Compound	Space group	System	Method	Remark	Result
sodium silver aluminum sulfide (NaAgAl₂S₄)	#82	under biaxial strain of +2% in the (001) plane, other dimensions fixed	N12	-	energy relative to the unstrained cell 5.618 meV/atom; mean in-plane stress, positive in tension 2.341 GPa
Cd-Co compound Cd₄Co	#87	under biaxial strain of +2.25% in the (001) plane, other dimensions fixed	PET-OMat-S (machine-learned potential)	-	energy relative to the unstrained cell 4.224 meV/atom; mean in-plane stress, positive in tension 0.995 GPa
Te	#152	shear strain of +3.6% between the [112̄0] and [11̄00] directions	PBEsol+D3	-	energy relative to the unstrained cell 3.964 meV/atom; shear stress 1.130 GPa
FeIr6Cu	P4/mmm	-2.4% uniaxial strain along [110]	SOGGA	doubtful	energy relative to the unstrained cell 7.061 meV/atom; uniaxial stress, positive in tension -12.63 GPa
lead cadmium tin sulfide (Pb₂CdSn₂S₅)	#166	-0.5% equibiaxial strain in (0001)	PET-OMat-S (machine-learned potential)	-	energy relative to the unstrained cell 0.283 meV/atom; mean in-plane stress, positive in tension -0.364 GPa
magnesium vanadium oxide (MgVO₃)	#63	under biaxial strain of +2.4% in the (100) plane, other dimensions fixed	MACE-MPA-0 (machine-learned potential)	-	energy relative to the unstrained cell 12.79 meV/atom; mean in-plane stress, positive in tension 5.590 GPa
NbCo4Al3	I4/mmm	-2% biaxial strain in the (001) plane	MACE-MPA-0 (machine-learned potential)	-	energy relative to the unstrained cell 4.389 meV/atom; mean in-plane stress, positive in tension -2.786 GPa
Na₂SiSeO₆	#146	+0.75% equibiaxial strain in (112̄0)	r²SCAN	-	energy relative to the unstrained cell 0.813 meV/atom; mean in-plane stress, positive in tension 1.626 GPa
Cu₂GeSSe₂	#36	under biaxial strain of +2.4% in the (010) plane, other dimensions fixed	PBEsol	-	energy relative to the unstrained cell 11.78 meV/atom; mean in-plane stress, positive in tension 3.717 GPa
lanthanum indium telluride (LaInTe₂)	#160	ε = +2% along [112̄0], all other strain components zero	LDA	-	energy relative to the unstrained cell 1.855 meV/atom; uniaxial stress, positive in tension 0.892 GPa
Cd₃Zn₅Se₄Te₄	#160	-1.5% strain applied along the [0001] axis	PET-OMAD-S (machine-learned potential)	-	energy relative to the unstrained cell 1.379 meV/atom; uniaxial stress, positive in tension -1.092 GPa
kesterite-type Cu₂ZnSnSe₄	-	-2% strain applied along the [001] axis	r²SCAN	-	energy relative to the unstrained cell 1.295 meV/atom; uniaxial stress, positive in tension -0.882 GPa
Zr-Ni compound ZrNi₅	#65	+0.8% strain applied along the [010] axis	PET-OMAD-S (machine-learned potential)	-	energy relative to the unstrained cell 0.357 meV/atom; uniaxial stress, positive in tension 1.198 GPa
β-MoSi₂	-	shear strain of +1.8% between the [11̄00] and [0001] directions	AM05	-	energy relative to the unstrained cell 2.018 meV/atom; shear stress 2.726 GPa
yttrium scandium vanadium oxide (YScV₂O₈)	#82	-1.5% equibiaxial strain in (001)	PET-MAD-S 1.6 (machine-learned potential)	-	energy relative to the unstrained cell 4.772 meV/atom; mean in-plane stress, positive in tension -4.676 GPa
MgAg₂GeSe₄	#82	-0.8% strain applied along the [100] axis	r²SCAN	-	energy relative to the unstrained cell 0.135 meV/atom; uniaxial stress, positive in tension -0.207 GPa